DFT results

Compound	Space group	Method	Debye temperature ΘD from the average sound velocity [K]
YLuP2O8	I-4m2	DFT-PBE	505.9